Computed values

compound; space group; system; theory; result
ScYF6; Pmc21; -; r²SCAN; formation energy from the elements -4.3 eV/atom
PtSrO3; P63mc; lattice parameters set to SrNiO3 values; HSE; "mean nearest-neighbor separation 2.125 Å; mean distance d_avg of the 6 nearest atoms from the Pt site 1.981 Å"